{"compound": "Hf5Rh6In", "space_group": "Immm, #71", "method": "DFT-r2SCAN", "avg. Im ε_inter for λ from 800 to 2500 nm": 34}
{"compound": "V3PtBe8", "space_group": "P3m1, #156", "method": "DFT-r2SCAN", "avg. Im ε_inter for λ from 800 to 2500 nm": 38}
{"compound": "Ba2PdAg3Bi4", "space_group": "P-4m2, #115", "method": "r2SCAN+rVV10", "avg. Im ε_inter for λ from 800 to 2500 nm": 26}
{"compound": "TaCoGa5", "space_group": "P4/mmm, #123", "method": "DFT-r2SCAN", "avg. Im ε_inter for λ from 800 to 2500 nm": 31}
{"compound": "RhPd5In2", "space_group": "Pbam, #55", "method": "DFT-r2SCAN", "avg. Im ε_inter for λ from 800 to 2500 nm": 39}
{"compound": "FePd4Ag", "space_group": "Pmmm", "method": "DFT-r2SCAN", "avg. Im ε_inter for λ from 800 to 2500 nm": 40}
{"compound": "NbCu3", "space_group": "Pmmn, #59", "method": "DFT-r2SCAN", "avg. Im ε_inter for λ from 800 to 2500 nm": 34}
{"compound": "Ba3Rh2Hg2", "space_group": "C2/m, #12", "method": "DFT-r2SCAN", "avg. Im ε_inter for λ from 800 to 2500 nm": 24}
{"compound": "Mg3Rh3Ge", "space_group": "R-3m, #166", "method": "DFT-r2SCAN", "avg. Im ε_inter for λ from 800 to 2500 nm": 26}
{"compound": "Hf5Zr3", "space_group": "Pmm2", "method": "DFT-r2SCAN", "avg. Im ε_inter for λ from 800 to 2500 nm": 36}
{"compound": "MoPt6Cu", "space_group": "P4/mmm", "method": "DFT-r2SCAN", "avg. Im ε_inter for λ from 800 to 2500 nm": 72}
{"compound": "UPtGe", "space_group": "Imm2, #44", "method": "DFT-r2SCAN", "avg. Im ε_inter for λ from 800 to 2500 nm": 32}